* HfMn$_{2}$Ga$_{4}$ [#139]: r2SCAN meta-GGA calculated electronic band gap 0.00 eV